## La3Ir (Pnma)
DFT (r2SCAN) results
remark: without LO-TO splitting
highest phonon wavenumber at q = 0 (without LO–TO splitting): 134 cm^-1

## K2CdSnBi2 (P3m1)
PET-MAD-S 1.6 (machine-learned potential) results
remark: without LO-TO splitting
highest phonon wavenumber at q = 0 (without LO–TO splitting): 147 cm^-1

## AlZn2AuTe4 (I-42m), on the lattice of AgZn2AlTe4
DFT-PBEsol results
remark: without LO-TO splitting
highest phonon wavenumber at q = 0 (without LO–TO splitting): 305 cm^-1

## Mg2Sn2P3As (C2), +2.25% biaxial strain in the (001) plane
PET-MAD-S 1.6 (machine-learned potential) results
remark: without LO-TO splitting
highest phonon wavenumber at q = 0 (without LO–TO splitting): 339 cm^-1

## Zn2FeAl3O8 (R-3m)
r2SCAN+U results
remark: without LO-TO splitting
highest phonon wavenumber at q = 0 (without LO–TO splitting): 745 cm^-1

## Sn3Ti2O10 (Cmm2)
DFT (r2SCAN) results
remark: without LO-TO splitting
highest phonon wavenumber at q = 0 (without LO–TO splitting): 780 cm^-1

## Rh2LaB2C (I4/mmm)
DFT (r2SCAN) results
remark: without LO-TO splitting
highest phonon wavenumber at q = 0 (without LO–TO splitting): 1206 cm^-1

## PbSe (P3m1)
r2SCAN+rVV10 results
remark: without LO-TO splitting
highest phonon wavenumber at q = 0 (without LO–TO splitting): 127 cm^-1
expt.: PbSe (NaCl type, Fm-3m): zone-centre TO phonon 44 cm⁻¹ (77 K)

## HgCd4SeTe4 (I-4), +1.2% uniaxial strain along [110]
hybrid DFT (HSE06) results
remark: without LO-TO splitting
highest phonon wavenumber at q = 0 (without LO–TO splitting): 168 cm^-1

## CuNi3 (P4/mmm)
SevenNet-l3i5 (machine-learned potential) results
remark: without LO-TO splitting
highest phonon wavenumber at q = 0 (without LO–TO splitting): 294 cm^-1

## BiMo2O7(O3) (P21/m)
r2SCAN+rVV10 results
remark: has imaginary modes; without LO-TO splitting
highest phonon wavenumber at q = 0 (without LO–TO splitting): 1083 cm^-1

## rock-salt ScSe (Fm-3m)
MACE-MPA-0 (machine-learned potential) results
remark: without LO-TO splitting
highest phonon wavenumber at q = 0 (without LO–TO splitting): 193 cm^-1

## K3RbZnAs2 (R3m)
DFT-PBEsol results
remark: without LO-TO splitting
highest phonon wavenumber at q = 0 (without LO–TO splitting): 323 cm^-1

## K2S2O5 (P21/m), -0.75% biaxial strain in the (001) plane
hybrid DFT (HSE06) results
remark: without LO-TO splitting
highest phonon wavenumber at q = 0 (without LO–TO splitting): 1219 cm^-1

## Ru3WC4 (R3m)
DFT (r2SCAN) results
remark: without LO-TO splitting
highest phonon wavenumber at q = 0 (without LO–TO splitting): 745 cm^-1

## ScYSi (I4/mmm)
DFT-PBEsol results
remark: without LO-TO splitting
highest phonon wavenumber at q = 0 (without LO–TO splitting): 279 cm^-1